DFT results

Calculations on Ta incorporated on the Hf sublattice in HfI4 (C2/c, monoclinic) (optimal growth conditions for forming the defect) with r2SCAN+rVV10 with HSE06 band edges yield a formation energy at the VBM for charge state +1 of 0.65 eV, a formation energy at the VBM for charge state 0 of 2.00 eV and a formation energy at the VBM for charge state -1 of 4.38 eV.
With r2SCAN with HSE06 band edges, we obtain for a Pb substitutional in diamond cubic Si (optimal growth conditions for forming the defect) a formation energy at the VBM for charge state +1 of 1.46 eV and a formation energy at the VBM for charge state 0 of 1.37 eV.
With r2SCAN with HSE06 band edges, we obtain for Zr incorporated on the Si sublattice in hafnon (HfSiO4) (optimal growth conditions for forming the defect) a formation energy at the VBM for charge state -4 of 30.09 eV.
With r2SCAN with HSE06 band edges, we obtain for a H interstitial defect in LiGeSe2 (P-1, triclinic) (optimal growth conditions for forming the defect) (remark: further charges may be stable) a formation energy at the VBM for charge state +1 of 0.18 eV and a formation energy at the VBM for charge state -1 of 3.13 eV.
With r2SCAN with HSE06 band edges, we obtain for a Sn-site vacancy in SnGeO4 (Cmmm, orthorhombic) (optimal growth conditions for forming the defect) a formation energy at the VBM for charge state -4 of 15.83 eV.
With r2SCAN with HSE06 band edges, we obtain for As incorporated on the S sublattice in IrSiS (P21/c, monoclinic) (optimal growth conditions for forming the defect) (remark: further charges may be stable) a formation energy at the VBM for charge state 0 of 1.78 eV and a formation energy at the VBM for charge state -1 of 2.04 eV.
Calculations on a H interstitial defect in Ca2Sb (I4/mmm, tetragonal) (optimal growth conditions for forming the defect) with r2SCAN+rVV10 with HSE06 band edges (remark: further charges may be stable) yield a formation energy at the VBM for charge state +1 of -0.01 eV.
With r2SCAN+rVV10 with HSE06 band edges, we obtain for Al incorporated on the Sn sublattice in SnCdSbP (Cc, monoclinic) (optimal growth conditions for forming the defect) a formation energy at the VBM for charge state 0 of 0.97 eV and a formation energy at the VBM for charge state -1 of 0.99 eV.
With r2SCAN+rVV10 with HSE06 band edges, we obtain for F incorporated on the Se sublattice in BeCd4Se5 (I-4, tetragonal) (at (0.09, 0.82, 0.78), Wyckoff 8g, synthesis conditions most conducive to this defect) a formation energy at the VBM for charge state +1 of 0.62 eV, a formation energy at the VBM for charge state 0 of 2.33 eV and a formation energy at the VBM for charge state -1 of 3.44 eV.
Calculations on a native O interstitial in alpha-V2O5 (Pmmn, orthorhombic) (optimal growth conditions for forming the defect) with r2SCAN+rVV10 with HSE06 band edges (remark: further charges may be stable) yield a formation energy at the VBM for charge state 0 of 1.85 eV and a formation energy at the VBM for charge state -2 of 7.11 eV.
With r2SCAN with HSE06 band edges, we obtain for a native Ti interstitial in Ti4Bi2O11 (C2/c, monoclinic) (optimal growth conditions for forming the defect) (remark: further charges may be stable) a formation energy at the VBM for charge state +4 of -7.27 eV, a formation energy at the VBM for charge state +2 of -0.41 eV, a formation energy at the VBM for charge state +1 of 2.44 eV and a formation energy at the VBM for charge state 0 of 5.36 eV.
Calculations on F on S's site in CuHg2BS4 (I-4) (in the growth that favours it most) with r2SCAN with HSE06 band edges yield a formation energy at the VBM for charge state +1 of 0.16 eV and a formation energy at the VBM for charge state -1 of 1.83 eV.
Calculations on Ca on the Bi site in Bi2CaO4 (C2/c, monoclinic) (8f (0.08, 0.26, 0.99), growth conditions giving the lowest defect formation energy) with r2SCAN with HSE06 band edges yield a formation energy at the VBM for charge state +1 of 0.93 eV, a formation energy at the VBM for charge state 0 of 1.83 eV and a formation energy at the VBM for charge state -1 of 2.78 eV.
Calculations on F on the O site in AgSO3F (P21, monoclinic) (2a site at x = 0.06, y = 0.27, z = 0.75, growth conditions giving the lowest defect formation energy) with r2SCAN with HSE06 band edges yield a formation energy at the VBM for charge state +1 of -0.53 eV, a formation energy at the VBM for charge state 0 of 1.07 eV and a formation energy at the VBM for charge state -1 of 2.97 eV.
Calculations on Mo incorporated on the As sublattice in Zn2As2O7 (C2/c, monoclinic) (8f (0.07, 0.48, 0.87), growth conditions giving the lowest defect formation energy) with r2SCAN with HSE06 band edges yield a formation energy at the VBM for charge state +1 of -2.29 eV, a formation energy at the VBM for charge state 0 of 0.91 eV and a formation energy at the VBM for charge state -1 of 4.28 eV.
With r2SCAN with HSE06 band edges, we obtain for a native O interstitial in PbSb2O6-type CaSb2O6 (optimal growth conditions for forming the defect) a formation energy at the VBM for charge state 0 of 3.12 eV, a formation energy at the VBM for charge state -1 of 7.16 eV and a formation energy at the VBM for charge state -2 of 10.79 eV.
With r2SCAN+rVV10 with HSE06 band edges, we obtain for a Ge-site vacancy in CdCu2GeTe2Se2 (C2, monoclinic) (optimal growth conditions for forming the defect) (remark: further charges may be stable) a formation energy at the VBM for charge state +2 of 2.09 eV, a formation energy at the VBM for charge state +1 of 2.50 eV, a formation energy at the VBM for charge state 0 of 2.86 eV and a formation energy at the VBM for charge state -3 of 4.76 eV.
With r2SCAN with HSE06 band edges, we obtain for O on N's site in Ba2BN2F (Pnma) (site 4c at 0.31 0.25 0.74, in the growth that favours it most) a formation energy at the VBM for charge state +1 of -1.73 eV and a formation energy at the VBM for charge state -1 of 4.42 eV.
With r2SCAN with HSE06 band edges, we obtain for Cl incorporated on the O sublattice in Na2KP3O9 (P-1, triclinic) (Wyckoff 2i, x = 0.39, y = 0.11, z = 0.23, growth conditions giving the defect its lowest formation energy) a formation energy at the VBM for charge state +1 of -1.92 eV, a formation energy at the VBM for charge state 0 of 2.70 eV and a formation energy at the VBM for charge state -1 of 7.09 eV.
Calculations on P on As's site in Ba2SrAs4 (Fdd2) (site 16b at 0.08 0 0.01, in the growth that favours it most) with r2SCAN+rVV10 with HSE06 band edges yield a formation energy at the VBM for charge state 0 of 0.11 eV.
Calculations on K vacancy in KBi4F13 (I-4) (in the growth that favours it most) with r2SCAN with HSE06 band edges (remark: further charges may be stable) yield a formation energy at the VBM for charge state 0 of 1.03 eV and a formation energy at the VBM for charge state -1 of 2.28 eV.
With r2SCAN with HSE06 band edges, we obtain for Bi on the Ta site in Aurivillius-phase Ta2Bi2SrO9 (Cmc21, orthorhombic) (optimal growth conditions for forming the defect) a formation energy at the VBM for charge state 0 of 1.12 eV, a formation energy at the VBM for charge state -1 of 3.55 eV and a formation energy at the VBM for charge state -2 of 5.62 eV.
Calculations on N incorporated on the S sublattice in Mg2SrS3 (P-3m1, trigonal) (Wyckoff position 2d (1/3, 2/3, 0.8), most favorable growth conditions for the defect) with r2SCAN with HSE06 band edges yield a formation energy at the VBM for charge state +3 of 0.70 eV, a formation energy at the VBM for charge state +2 of 0.94 eV, a formation energy at the VBM for charge state 0 of 2.51 eV and a formation energy at the VBM for charge state -1 of 3.54 eV.
Calculations on a Te-site vacancy in ZnTe (F-43m, cubic) (optimal growth conditions for forming the defect) with r2SCAN+rVV10 with HSE06 band edges yield a formation energy at the VBM for charge state +2 of 0.81 eV, a formation energy at the VBM for charge state +1 of 2.03 eV and a formation energy at the VBM for charge state 0 of 2.45 eV.
With r2SCAN+rVV10 with HSE06 band edges, we obtain for N incorporated on the Se sublattice in GaSe2 (P1, triclinic) (1a site at x = 0.5, y = 0.89, z = 0.24, growth conditions giving the lowest defect formation energy) (remark: further charges may be stable) a formation energy at the VBM for charge state -1 of 3.36 eV.
With r2SCAN with HSE06 band edges, we obtain for a native N interstitial in In2C3N6 (R-3c, rhombohedral) (chemical potentials set by the host's decomposition products) (remark: further charges may be stable) a formation energy at the VBM for charge state +3 of 1.47 eV, a formation energy at the VBM for charge state +2 of 1.83 eV, a formation energy at the VBM for charge state +1 of 2.67 eV, a formation energy at the VBM for charge state 0 of 3.59 eV, a formation energy at the VBM for charge state -1 of 5.70 eV and a formation energy at the VBM for charge state -3 of 11.94 eV.
With r2SCAN with HSE06 band edges, we obtain for C incorporated on the O sublattice in AlZnON (Pmc21, orthorhombic) (chemical potentials set by the host's decomposition products) a formation energy at the VBM for charge state -1 of 6.98 eV and a formation energy at the VBM for charge state -2 of 10.01 eV.
Calculations on a H interstitial defect in Mg2BrCl3 (R-3m, rhombohedral) (optimal growth conditions for forming the defect) with r2SCAN+rVV10 with HSE06 band edges yield a formation energy at the VBM for charge state +1 of -0.60 eV, a formation energy at the VBM for charge state 0 of 3.08 eV and a formation energy at the VBM for charge state -1 of 6.99 eV.
Calculations on Cl incorporated on the S sublattice in CuNdS2 (P21/c, monoclinic) (site 4e, (x, y, z) = (0.09, 0.73, 0.5), μ limit with the lowest defect E_form) with r2SCAN with HSE06 band edges yield a formation energy at the VBM for charge state +1 of -0.23 eV and a formation energy at the VBM for charge state 0 of 1.82 eV.
With r2SCAN with HSE06 band edges, we obtain for La incorporated on the Ca sublattice in CaSiO3-walstromite (Wyckoff 2i, x = 0.41, y = 0.77, z = 0.35, growth conditions giving the defect its lowest formation energy) (remark: further charges may be stable) a formation energy at the VBM for charge state +1 of -3.98 eV and a formation energy at the VBM for charge state -1 of 7.87 eV.
With r2SCAN with HSE06 band edges, we obtain for a native S interstitial in TaAg7S6 (Pc, monoclinic) (optimal growth conditions for forming the defect) a formation energy at the VBM for charge state +2 of 0.99 eV, a formation energy at the VBM for charge state 0 of 0.67 eV, a formation energy at the VBM for charge state -1 of 2.73 eV and a formation energy at the VBM for charge state -2 of 4.24 eV.
Calculations on In on the Ge site in In2Ge2O7 (Fd-3m, cubic) (optimal growth conditions for forming the defect) with r2SCAN with HSE06 band edges (remark: further charges may be stable) yield a formation energy at the VBM for charge state +1 of 2.11 eV, a formation energy at the VBM for charge state 0 of 3.20 eV and a formation energy at the VBM for charge state -1 of 4.36 eV.